DFT results

Crystal  Space group  System  Theory  Remark  Result  experiment
Ni9ZnSn2  P4/mmm  -  DFT-r2SCAN  -  ΔE_hull 18 meV per atom; atomisation energy per atom 4.27 eV/atom; density of states at the Fermi level 0.63 per eV per atom; bare Sommerfeld coefficient 17.6 mJ/(mol K²); crystal density 9.54 g/cm3; formation energy E_f calculated with spin–orbit coupling (SOC) -0.113 eV/atom  -
Ni₃Se₄O₂  R3  -  PBEsol+DMFT  -  electronic specific heat coefficient 12.249 mJ/(mol K²)  -
GeNb₂O₆  R3m  -  DFT-r2SCAN  -  vibrational entropy at 50 K 14.4 J/(mol K); vibrational entropy at 100 K 50.4 J/(mol K); vibrational entropy at 200 K 126.0 J/(mol K); vibrational entropy at 298 K 189.9 J/(mol K); vibrational entropy at 600 K 324.9 J/(mol K); vibrational entropy at 1000 K 434.7 J/(mol K)  -
GeS  P2₁/m  -  r2SCAN+rVV10  -  vibrational entropy at 50 K 7.6 J/(mol K); vibrational entropy at 100 K 22.4 J/(mol K); vibrational entropy at 200 K 47.6 J/(mol K); vibrational entropy at 298 K 65.4 J/(mol K); vibrational entropy at 600 K 98.8 J/(mol K); vibrational entropy at 1000 K 124.0 J/(mol K)  GeS (orthorhombic, Pnma): standard entropy = 71 J/(mol K)
In₂Te₅  I4/m  -  DFT-PBEsol  -  lowest optical phonon frequency at Γ (imaginary shown as negative) 39.38 cm^-1; coefficient of linear expansion at 300 K averaged over the three principal axes 11.38 10⁻⁶/K; linear thermal expansion coefficient perpendicular to the c axis at 300 K 9.684 10⁻⁶/K; linear thermal expansivity along c at 300 K 14.77 10⁻⁶/K; Grüneisen parameter at 300 K 0.550; constant-pressure heat capacity (Cp) at 300 K 171.71 J/(mol K)  -
IrFeKP₂  I4̄m2  -  DFT-r2SCAN  -  atomisation energy per atom 4.50 eV/atom; density of states at the Fermi level 0.05 per eV per atom; bare Sommerfeld coefficient 0.55 mJ/(mol K²); crystal density 5.88 g/cm3; formation energy E_f calculated with spin–orbit coupling (SOC) -0.608 eV/atom  -
ScMnAc₂O₆  P4/mmm  -  r2SCAN+U  -  ΔE_hull 49 meV per atom; density of states at the Fermi level 0.06 per eV per atom; bare Sommerfeld coefficient 1.3 mJ/(mol K²); crystal density 8.21 g/cm3; formation energy E_f calculated with spin–orbit coupling (SOC) -3.411 eV/atom  -
PtEr  P6₃/mmc  -  r2SCAN, harmonic  -  high-to-low edge ratio of the lowest-lying vibrational band gap at the r2SCAN level (1 if no gap opens) 1; zero-point energy (r2SCAN) 18.9 meV per atom; lattice vibrational entropy (r2SCAN, T = 298 K) 89.0 J/(mol K)  -
AlBa  P6₃/mmc  -  r2SCAN+rVV10  -  ΔE_hull 28 meV per atom; atomisation energy per atom 3.23 eV/atom; density of states at the Fermi level 0.32 per eV per atom; bare Sommerfeld coefficient 1.50 mJ/(mol K²); crystal density 3.26 g/cm3  AlBa (phase not stated): density = 3.924 g/cm³ (X-ray density)
Ta3Nb2Pt  Cmmm  -  PBEsol+DMFT  -  electronic specific heat coefficient 11.028 mJ/(mol K²)  -
Pd₄MoTi₅  P4/mmm  -  DFT-r2SCAN  -  ΔE_hull 54 meV per atom; atomisation energy per atom 5.00 eV/atom; density of states at the Fermi level 0.92 per eV per atom; bare Sommerfeld coefficient 21.6 mJ/(mol K²); crystal density 8.06 g/cm3  -
RuBi₂O₅  Immm  -  PET-OMat, harmonic, on a structure that the potential relaxed and DFT didn't  -  upper-to-lower edge frequency ratio of the lowest phonon band gap (machine-learning potential, 1 if no gap) 1.17; vibrational zero-point energy calculated with a machine learning force field 56.2 meV per atom; S_vib (298 K, MLIP) 190.4 J/(mol K)  -
GaRuMg  Cmcm  -  DFT-r2SCAN  -  ΔE_hull 30 meV per atom; atomisation energy per atom 3.88 eV/atom; density of states at the Fermi level 0.36 per eV per atom; bare Sommerfeld coefficient 2.55 mJ/(mol K²); crystal density 6.88 g/cm3  -
Ir₅Rh₆Fe  Immm  -  DFT-r2SCAN  -  ΔE_hull 20 meV per atom; atomisation energy per atom 6.12 eV/atom; density of states at the Fermi level 0.99 per eV per atom; bare Sommerfeld coefficient 28.1 mJ/(mol K²); crystal density 16.37 g/cm3; formation energy E_f calculated with spin–orbit coupling (SOC) -0.054 eV/atom  -
Ba₂As₇Br  P2₁/m  -  r2SCAN, harmonic  -  high-to-low edge ratio of the lowest-lying vibrational band gap at the r2SCAN level (1 if no gap opens) 1.07; zero-point energy (r2SCAN) 24.3 meV per atom; lattice vibrational entropy (r2SCAN, T = 298 K) 426 J/(mol K)  -
InI₃  P3̄  temperature: 300  PET-MAD, anharmonic (SCPH), at 300 K, on a structure that the potential relaxed and DFT didn't  -  V(300 K) from SCPH with an ML potential 40.53 Å³ per atom; vibrational entropy at 300 K from SCPH with a machine-learning potential 207.2 J/(mol K)  InI3 (monoclinic, P21/c): standard entropy = 203.3 J/(mol K) (298 K)
Au₂RhZr  P4/mmm  -  PBEsol+DMFT  -  electronic specific heat coefficient 10.916 mJ/(mol K²)  -
LaAgF₄  P4/mmm  -  DFT-r2SCAN  -  lowest optical phonon frequency at Γ (imaginary shown as negative) 79.95 cm^-1; coefficient of linear expansion at 300 K averaged over the three principal axes 19.23 10⁻⁶/K; linear thermal expansion coefficient perpendicular to the c axis at 300 K 14.81 10⁻⁶/K; linear thermal expansivity along c at 300 K 28.09 10⁻⁶/K; Grüneisen parameter at 300 K 1.774; constant-pressure heat capacity (Cp) at 300 K 141.24 J/(mol K)  -
Fe₈MnLa₃  R3m  -  DFT-r2SCAN  -  ΔE_hull 196 meV per atom; atomisation energy per atom 4.17 eV/atom; density of states at the Fermi level 0.69 per eV per atom; bare Sommerfeld coefficient 19.6 mJ/(mol K²); crystal density 7.61 g/cm3  -
Al₂AgLa₂  C2/m  -  DFT-r2SCAN  -  ΔE_hull 47 meV per atom; atomisation energy per atom 3.99 eV/atom; density of states at the Fermi level 0.74 per eV per atom; bare Sommerfeld coefficient 8.75 mJ/(mol K²); crystal density 5.57 g/cm3  -
GaSr₂GeN  P2₁/m  -  DFT-r2SCAN  -  vibrational entropy at 50 K 18.5 J/(mol K); vibrational entropy at 100 K 59.0 J/(mol K); vibrational entropy at 200 K 123.5 J/(mol K); vibrational entropy at 298 K 167.5 J/(mol K); vibrational entropy at 600 K 250.5 J/(mol K); vibrational entropy at 1000 K 313.5 J/(mol K)  -
Mo₅V  Cmmm  -  PBEsol+DMFT  -  electronic specific heat coefficient 8.826 mJ/(mol K²)  -
HfVCr2N2  Amm2  -  PBEsol+DMFT  -  electronic specific heat coefficient 27.102 mJ/(mol K²)  -
a-C₃₄Si₂₉H₁₉N₁₈ (2.584 g/cc)  -  -  r2SCAN+rVV10  a learned potential made the glass  S_vib at T = 300 K 0.992 k_B per atom; zero-point energy (ZPE) 152 meV per atom  -